Computed values

r2SCAN gives ScYSe$_{2}$ (No. 160) an absorption of a small sphere in water (400 to 700 nm) of 34 μm²/μm³ and an absorption of a small sphere in water (700 to 1350 nm) of 6.4 μm²/μm³.

r2SCAN+rVV10 predicts that a-Al$_{25}$Y$_{15}$O$_{60}$ (remark: a learned potential made the glass) has a Cahill-Pohl minimum thermal conductivity at 300 K of 1.2 W/(m K), a Cahill-Pohl minimum thermal conductivity at high temperature of 1.4 W/(m K), a longitudinal speed of sound of 6.58 km/s and a transverse speed of sound of 3.42 km/s.

r2SCAN with HSE06 band edges gives an Er substitutional on Al in Al$_{2}$CS (No. 115) a zero phonon line (hole capture at charge 0) of 0.71 eV, a relaxation energy (hole capture at charge 0) of 0.39 eV, a mean phonon energy (hole capture at charge 0) of 40 meV, a lower bound on the Huang Rhys factor (hole capture at charge 0) of 9.7 and a classical barrier to nonradiative capture (hole capture at charge 0) of 0.06 eV.

r2SCAN with HSE06 band edges gives interstitial O in delafossite CuScO2 (R-3m) (in the growth that favours it most) a formation energy with Fermi level at valence band top (charge +1) of 0.46 eV, a formation energy with Fermi level at valence band top (charge 0) of 1.11 eV, a formation energy with Fermi level at valence band top (charge -1) of 2.87 eV and a formation energy with Fermi level at valence band top (charge -2) of 5.16 eV.

r2SCAN predicts that Sr2NiIr3Ge4 (P-4m2) has a net moment of 0.1 μB/atom.

r2SCAN gives TaSr$_{2}$Li$_{3}$N$_{4}$ (No. 58) an energy above hull of 0.0 meV/atom, a cohesive energy of 4.63 eV/atom, a density of 5.29 g/cm³ and a formation energy with spin-orbit coupling of -1.086 eV/atom.

r2SCAN gives the (0001) face of Au$_{2}$Ir$_{2}$Ti$_{3}$C$_{2}$ (No. 164) a work function of 5.2 eV.

r2SCAN gives Cu$_{2}$Rh$_{5}$Cr (No. 139) a site moments (Cr) of 2.53 μB and a site moments (Cu) of -0.05 μB.